Calculated properties

Ni₂As₂S₃Se₃ in R3, #146 | r²SCAN+rVV10 | cell volume (hexagonal axes) 590.2 Å³ | number of formula units Z 3
In2AlBAs4 in Amm2 | MACE-MPA-0+D3(BJ) (machine-learned potential) | unit cell volume 371.0 Å³ | number of formula units Z 2
IrRuVSi₃ in Pmm2, #25 | DFT (PBEsol) | unit cell volume (Z = 1) 90.75 Å³ | volume per atom 15.12 Å³
Fr₂AsOF₅ in I4mm, #107 | DFT (PBEsol) (remark: doubtful: the cell isn't fully relaxed) | unit cell volume 383.3 Å³ | number of formula units Z 2 | volume per atom 21.29 Å³
Sn₂Te₂Se in Pnma, #62 | HSEsol | unit cell volume 587.0 Å³ | number of formula units Z 4
AlGaIn₂N₄ in R3m, #160 | vdW-DF3-opt2 | cell volume (hexagonal axes) 320.4 Å³ | number of atoms in the cell 24
CuAgSe4O10 in P-1 | r²SCAN+D3(BJ) | unit cell volume 232.6 Å³ | number of atoms in the cell 16
IrSbTe in Pmn2₁, #31 | DFT (PBEsol) | unit-cell volume (6 atoms) 136.8 Å³ | volume per atom 22.80 Å³
Y3As2Se in Immm | r2SCAN meta-GGA | cell volume 293.0 Å³ | number of atoms in the cell 12
Mg₃Sr₂BaO₆ in C2, #5 | WC | unit-cell volume (24 atoms) 382.2 Å³
Cu₃Zr₄ in I4/mmm, #139 | PET-OMAD-S (machine-learned potential) | cell volume V 247.1 Å³ | number of formula units Z 2
Hf₅MgN₆ in C2/m, #12 | r2SCAN meta-GGA | conventional cell volume (24 atoms) 273.1 Å³
TaTlO₂I₂ in P4/mmm, #123 | r²SCAN+rVV10 | conventional cell volume 151.1 Å³ | number of atoms in the cell 6
CdAg₂ZrSc₂ in P4/mmm, #123 | r2SCAN meta-GGA | cell volume 123.9 Å³ | number of formula units Z 1
NpLaNa₂O₆ in P2₁/c, #14 | r2SCAN meta-GGA | cell volume (Z = 2) 291.2 Å³
VO₅Se in C2/c, #15 | r2SCAN meta-GGA | unit cell volume 347.8 Å³ | number of formula units Z 4
CaLi₆Br₈ in Fm3̄m, #225 | r2SCAN meta-GGA | unit-cell volume (60 atoms) 1384 Å³
Ag₂RhSr₄ in C2/m, #12 | r2SCAN meta-GGA | volume of the conventional unit cell (14 atoms) 471.7 Å³
GaAl₃As₄ in P4̄3m, #215 | DFT (PBEsol) | cell volume V 185.5 Å³ | number of formula units Z 1
MnRhCaSi₂ in I4̄m2, #119 | r²SCAN+rVV10 | unit cell volume (Z = 2) 164.7 Å³ | volume per atom 16.47 Å³
Nb₂VCN₂ in P6̄m2, #187 | MACE-MPA-0 (machine-learned potential) | unit cell volume (6 atoms) 62.69 Å³
In₂S₂Se in R3̄m, #166 | DFT-LDA | volume of the conventional unit cell (hexagonal axes, Z = 3) 331.3 Å³ | volume per atom 22.09 Å³
Ti6IrS2 in P-62m | r2SCAN meta-GGA | conventional cell volume (Z = 1) 136.8 Å³
AlPO4 in Cmcm | r2SCAN meta-GGA | conventional cell volume 231.8 Å³ | number of formula units Z 4
MoZr₆Sb₂ in P6̄2m, #189 | r2SCAN meta-GGA | conventional cell volume (Z = 1) 198.3 Å³
Hg₃BeMg₂Te₆ in P3m1, #156 | DFT (PBEsol) | unit cell volume 385.0 Å³ | number of atoms in the cell 12
Nb₃Ag₂O₇F₃ in Cc, #9 | r²SCAN+rVV10 | unit-cell volume 804.6 Å³ | number of formula units Z 4
L12 AgAu3 in Pm-3m | DFT (PBE) | unit-cell volume 71.30 Å³ | number of formula units Z 1
PtBa₃O₄ in Pmm2, #25 | r2SCAN meta-GGA | conventional cell volume 148.8 Å³ | number of formula units Z 1
Al3BP4 in P-4m2 | DFT-LDA | unit cell volume (8 atoms) 141.4 Å³
Mo2Nb3C2N3 in Amm2 | SevenNet-0 (machine-learned potential) | unit cell volume (Z = 2) 219.2 Å³
SrCa5O6 in C2/m | r2SCAN meta-GGA | volume of the conventional unit cell 344.4 Å³ | number of atoms in the cell 24